When chalcopyrite CdSnP2 is calculated with r2SCAN, the unit-cell volume is 408.3 Å³, the number of formula units Z is 4 and the volume per atom is 25.52 Å³.
We ran LDA on SiO2 (P-3m1) and found that its unit-cell volume is 27.03 Å³ and its number of formula units Z is 1.
We ran HSE06 on TiCu5 (Cmmm) and found that its unit-cell volume is 153.1 Å³ and its number of atoms in the cell is 12.
When PbB2SnO6 (R-3) is calculated with PBEsol, the unit-cell volume (hexagonal axes) is 363.0 Å³ and the number of atoms in the cell is 30.
We ran BEEF-vdW on AgZr2Al (P4/mmm) and found that its unit-cell volume is 78.96 Å³ and its number of formula units Z is 1.
When LaHfCuAs3 (P2_1/m) is calculated with r2SCAN, the unit-cell volume (12 atoms) is 270.2 Å³.
We ran PET-OMat-S (machine-learned potential) on GdSH (P63/mmc) and found that its unit-cell volume is 94.11 Å³ and its number of formula units Z is 2.
We ran rev-vdW-DF2 on Pt3S2Se2Te2 (P3m1) and found that its unit-cell volume is 189.4 Å³ and its number of formula units Z is 1.
We ran r2SCAN on Sc3GaBAl3N8 (Pm) and found that its unit-cell volume (16 atoms) is 184.4 Å³.
When InGaSb2 (P3m1) is calculated with PBEsol, the unit-cell volume is 126.3 Å³ and the number of formula units Z is 1.
We ran PBEsol on HfGeZrTiO8 (Pm) and found that its unit-cell volume (Z = 1) is 135.2 Å³.
When Ba3Sr3Pb2SbGe3 (C2) is calculated with HSE12s+SOC, the unit-cell volume is 835.7 Å³ and the number of formula units Z is 2.
We ran PBEsol on SrPbSn2O6 (R3) and found that its unit-cell volume (hexagonal axes, 30 atoms) is 449.4 Å³ and its volume per atom is 14.98 Å³.
We ran PET-OMat-S (machine-learned potential) on InAl3AsSb3 (Amm2) and found that its unit-cell volume is 479.5 Å³ and its number of formula units Z is 2.
When In32Sn7SeS32 (R3) is calculated with HSEsol, the unit-cell volume (hexagonal axes, Z = 3) is 5668 Å³.
We ran PBEsol on PdAl6Ge2 (P-62m) and found that its unit-cell volume is 150.3 Å³ and its number of formula units Z is 1.
When Th3HgC (Pm-3m) is calculated with PBEsol, the unit-cell volume is 125.3 Å³ and the number of atoms in the cell is 5.
When Sr2CaNi3Si6 (C2/m) is calculated with PBEsol, the unit-cell volume is 433.0 Å³ and the number of atoms in the cell is 24.
When Y3Ni6Si2 (Im-3m) is calculated with PBE, the unit-cell volume (Z = 4) is 679.6 Å³.
When MnCoCdSi (P4mm) is calculated with PBEsol, the unit-cell volume (Z = 1) is 51.71 Å³ and the volume per atom is 12.93 Å³.
When CuScSSe (Pmm2) is calculated with PBEsol, the unit-cell volume is 87.48 Å³ and the number of formula units Z is 1.
We ran r2SCAN on anatase HfO2 (I4_1/amd) and found that its unit-cell volume (12 atoms) is 168.1 Å³ and its volume per atom is 14.01 Å³.
We ran r2SCAN+rVV10 on Ga2AlSe2S2 (P-3m1) and found that its unit-cell volume is 309.4 Å³ and its number of atoms in the cell is 14.
When rhombohedral BiAlO3 is calculated with MACE-MPA-0 (machine-learned potential), the unit-cell volume (hexagonal axes) is 348.5 Å³ and the number of formula units Z is 6.